vdW-DF-C09 predicts that ordered Sn0.25Si0.75 (P-4m2, no. 115) has a unit-cell volume of 95.32 Å³, a number of atoms in the cell of 4 and a volume per atom of 23.83 Å³. DFT-r2SCAN gives NbPd2 intermetallic (Immm, no. 71) a unit-cell volume of 93.60 Å³, a number of formula units Z of 2 and a volume per atom of 15.60 Å³. B3PW91 predicts that cubic perovskite Cl3CsMg has a unit-cell volume of 133.0 Å³ and a number of atoms in the cell of 5. r2SCAN+U predicts that SrDy2CuO5 (Pnma) has a unit-cell volume of 476.3 Å³, a number of atoms in the cell of 36 and a volume per atom of 13.23 Å³. PET-OMat-S (machine-learned potential) gives BrCdGaSe2 (P2/m, no. 10) a unit-cell volume (5 atoms) of 141.0 Å³. PET-OMat-S (machine-learned potential) gives Al2Ga2PSb3 (Cm, no. 8) a unit-cell volume of 440.6 Å³ and a number of formula units Z of 2. DFT-PBEsol gives ordered Sn0.1Si0.7Ge0.2 (Cm, no. 8) a unit-cell volume of 435.1 Å³ and a number of atoms in the cell of 20. B1WC gives Ca2AlNbO6 (Fm-3m) a unit-cell volume (Z = 4) of 442.4 Å³. PET-OMAD-S (machine-learned potential) predicts that Mg7S2Se3Te2 (R3m, no. 160) has a unit-cell volume (hexagonal axes) of 1131 Å³ and a number of formula units Z of 3. vdW-DF3-opt1 predicts that the rubidium potassium phosphide RbK2P (Fm-3m, no. 225) has a unit-cell volume (Z = 4) of 489.0 Å³ and a volume per atom of 30.56 Å³. DFT-HSE06 predicts that ZrTiZnGa intermetallic (I-4m2, no. 119) has a unit-cell volume (8 atoms) of 136.3 Å³. SG4 predicts that Ba4GeTeBr2 (P2/m) has a unit-cell volume (8 atoms) of 312.9 Å³. DFT-PBEsol gives the tungsten molybdenum carbide W4Mo2C3 (Cm, no. 8) a unit-cell volume of 221.3 Å³, a number of formula units Z of 2 and a volume per atom of 12.29 Å³. PBE+D3(BJ) gives ordered GaTe0.5Se0.5 (P-6m2, no. 187) a unit-cell volume (8 atoms) of 217.7 Å³. DFT-r2SCAN predicts that Cd2Si3Se8 (P-4) has a unit-cell volume (Z = 1) of 352.3 Å³. DFT-r2SCAN predicts that Ag3GeO5Sc (C2/m, no. 12) has a unit-cell volume (40 atoms) of 525.6 Å³. DFT-PBEsol predicts that the cadmium platinum silicide CdPt2Si2 (C2/m, no. 12) has a unit-cell volume (Z = 2) of 166.8 Å³ and a volume per atom of 16.68 Å³. SevenNet-l3i5 (machine-learned potential) predicts that the ruthenium cobalt zinc silicide RuCoZnSi (F-43m, no. 216) has a unit-cell volume of 197.3 Å³ and a number of atoms in the cell of 16. DFT (LDA) predicts that B1 MgS has a unit-cell volume of 135.1 Å³, a number of formula units Z of 4 and a volume per atom of 16.89 Å³. SevenNet-l3i5 (machine-learned potential) gives the titanium aluminum nitride Ti3AlN4 (Pm-3m, no. 221) a unit-cell volume (Z = 1) of 75.46 Å³. GFN1-xTB (tight binding) predicts that ordered Sn0.125Si0.875 (Amm2, no. 38) has a unit-cell volume (16 atoms) of 367.6 Å³. DFT-r2SCAN gives LaZnAs2 (P4/nmm) a unit-cell volume (Z = 2) of 178.3 Å³. PBE+D3 gives the potassium zinc tin selenide K2ZnSn2Se6 (P4/ncc, no. 130) a unit-cell volume of 1288 Å³, a number of atoms in the cell of 44 and a volume per atom of 29.27 Å³. PET-OMat-S (machine-learned potential) predicts that the ruthenium chromium nitride RuCrN2 (P3m1, no. 156) has a unit-cell volume (4 atoms) of 44.16 Å³. DFT-PBEsol gives the strontium rhodium cobalt silicide Sr2RhCoSi2 (P-4m2, no. 115) a unit-cell volume of 136.7 Å³ and a number of atoms in the cell of 6. PET-OMat-S (machine-learned potential) gives GaAl6 intermetallic (C2/m, no. 12) a unit-cell volume (14 atoms) of 234.1 Å³. DFT-PBEsol predicts that TaCr4Al3 intermetallic (P4/mmm, no. 123) has a unit-cell volume of 110.9 Å³, a number of formula units Z of 1 and a volume per atom of 13.86 Å³. r2SCAN+rVV10 predicts that the cesium thallium gallium chloride CsTlGa2Cl8 (R-3, no. 148) has a unit-cell volume (hexagonal axes) of 1090 Å³, a number of formula units Z of 3 and a volume per atom of 30.29 Å³. DFT-PBEsol gives the lithium tantalum oxide Li3TaO4 (Pmma, no. 51) a unit-cell volume (16 atoms) of 161.0 Å³. SevenNet-l3i5+D3(BJ) (machine-learned potential) predicts that AsNa3Se3 (R3c, no. 161) has a unit-cell volume (hexagonal axes, Z = 6) of 1003 Å³. DFT-r2SCAN gives the lithium yttrium aluminum sulfide LiY6Al3S14 (P3, no. 143) a unit-cell volume of 493.2 Å³, a number of atoms in the cell of 24 and a volume per atom of 20.55 Å³. r2SCAN+rVV10 predicts that KMg4Bi3 (Cmcm) has a unit-cell volume (Z = 4) of 1001 Å³.